When trigonal Al<sub>2</sub>MgRh<sub>3</sub> in P-3m1, no. 164 is calculated with DFT-r2SCAN, the width of hyperbolic range is 0.00 eV and the mean interband ε2 from 800 to 2500 nm is 19.